Calculated properties

formula; symmetry; functional; magnetisation [T]; spin polarisation at Fermi level [%]
Fe3Rh4Si; I4/mmm; r²SCAN; 1.39; -51